{"formula": "LaRh2Si2 (101) surface", "sg": "No. 139", "case": "terminated by half a plane of La, with Rh beneath", "xc": "DFT (r2SCAN)", "E_vac − EF [eV]": 2.7}
{"formula": "amorphous La22.5Al20.8O40.3N16.4", "xc": "r2SCAN+rVV10", "remark": "a learned potential made the glass", "high-frequency dielectric constant": 4.32, "relative permittivity εr (static)": 21.4}
{"formula": "NH4Be(NH3)F3·NH3", "sg": "P212121", "xc": "r2SCAN+rVV10", "average net Bader charge per Be atom [e]": 1.77, "average net Bader charge per N atom [e]": -1.25, "average net Bader charge per H atom [e]": 0.46, "average net Bader charge per F atom [e]": -0.88}
{"formula": "Pt3S8Ta2", "sg": "No. 55", "case": "mobile holes (h⁺)", "xc": "r2SCAN with spin–orbit coupling", "remark": "The undoped crystal's own electrons and holes change the coefficient by 10 μV/K or more up to 10¹⁸ per cm³ at 600 K and up to 10¹⁹ at 900 K, and the second set's often at heavier doping and lower temperature too. Those values, of which some even have their sign reversed, hang on the gap, and on giving electrons and holes the same relaxation time. r2SCAN usually makes a gap too narrow", "thermopower at 900 K for a doping level of 1e+18 cm⁻³ [μV/K]": -184, "thermopower at 900 K for a doping level of 1e+19 cm⁻³ [μV/K]": 398, "thermopower at 900 K for a doping level of 1e+20 cm⁻³ [μV/K]": 303, "thermopower at 900 K for a doping level of 1e+21 cm⁻³ [μV/K]": 138}
{"formula": "Bi2K3Rb3", "sg": "No. 156", "xc": "r2SCAN+rVV10 shifted to the HSE06 gap", "long-wavelength limit of the optical refractive index n∞": 2.88, "optical permittivity ε_opt": 8.27, "RI at 589 nm": 2.41, "birefringence in the long-wavelength limit": 0.280, "Δn(589 nm)": 0.186, "threshold energy for direct absorption of 1 per micrometer [eV]": 0.53}
{"formula": "NiPd5Si3", "sg": "No. 119", "xc": "hybrid DFT (HSE06)", "computed band gap [eV]": 0.0}
{"formula": "F6Fr2TlYb", "sg": "No. 225", "xc": "DFT (r2SCAN)", "μ_0M_s [T]": 0.052}
{"formula": "InP2Pd7Te2", "sg": "No. 139", "xc": "DFT (r2SCAN)", "cell volume per atom [A^3/atom]": 19}